DFT results

compound & symmetry & case & theory & remark & result \\
\hline
Pr$_6$CoBr$_{10}$ & P$\bar{1}$, No. 2 & - & r2SCAN+rVV10 & - & distance to the next valence band of its spin 0.06 eV \\
IrZnAl & I4mm, No. 107 & - & HSE & - & formation energy -0.60 eV/atom \\
NaO3 & Imm2 & (010) surface, 16.2 Å film & r²SCAN & - & calculated band gap 0.00 eV \\
La$_3$SnC$_2$ & I4/mmm, No. 139 & - & AM05 & - & formation energy -0.07 eV/atom \\
Y3GaAlN5 & I4mm & - & r²SCAN & - & volume 13.1 Å³/atom \\
Sr$_2$TiWO$_6$ & Fm$\bar{3}$m, No. 225 & - & r²SCAN & - & volume 12.3 Å³/atom \\
KCu3AuTe2 & P4/nmm & - & r²SCAN & - & bulk modulus 38 GPa \\
La3Rh4Sb4 & Immm & - & r²SCAN & - & states at the Fermi level per eV per atom of its element (La 5d) 0.49; states at the Fermi level per eV per atom of its element (La 4f) 0.062; states at the Fermi level per eV per atom of its element (Rh 4d) 0.47; states at the Fermi level per eV per atom of its element (Sb 5s) 0.014; states at the Fermi level per eV per atom of its element (Sb 5p) 0.24 \\
Pd$_5$Al$_3$ & Pbam, No. 55 & - & r²SCAN & - & rms displacement along one axis at 298 K (Pd) 0.080 Å; rms displacement along one axis at 298 K (Al) 0.085 Å \\
RbTlTeSe4 & Cm & - & r²SCAN & - & lowest optical phonon at the zone centre (negative if imaginary) 26.88 cm⁻¹ \\
Sc$_2$Zn$_3$Ga$_3$ & Pmmm, No. 47 & - & r²SCAN & metallic, and in good metals electrons carry most of the heat & bulk over shear modulus 1.44; longitudinal sound speed 5.24 km/s; transverse sound speed 3.14 km/s; mean sound speed 3.48 km/s; Debye temperature 407 K; minimum lattice thermal conductivity 0.99 W/(m K) \\
TiCu$_2$ & P6/mmm, No. 191 & - & r²SCAN & - & shear modulus 64.6 GPa; Young's modulus 169 GPa; Poisson ratio 0.31; density 7.46 g/cm³; hydrostatic bulk modulus 150 GPa; universal anisotropy index 0.70 \\
Ca$_8$Pd$_2$Bi & C2/m, No. 12 & - & r²SCAN & - & width of hyperbolic range 0.00 eV; mean interband ε2 from 800 to 2500 nm 31 \\
Ba$_2$InGaS$_5$ & Cmc2$_1$, No. 36 & - & r2SCAN+rVV10 and r2SCAN & - & largest longitudinal e 0.23 C/m²; size of hydrostatic d 1.2 pC/N; largest longitudinal g 164 mV m/N; largest thickness coupling k2 0.6 %; largest clamped film e31f 0.59 C/m²; largest harvesting figure 3.0 GPa \\
LaCoGe & P4/nmm, No. 129 & FM & r²SCAN & doubtful: it relaxed to a cell whose proportions differ from the given one's by over 8% & net magnetic moment 0.47 μB/atom \\
RbKSe$_5$ & Cm, No. 8 & - & r2SCAN + SOC & - & valence spin splitting 0.00 meV; conduction spin splitting 13 meV \\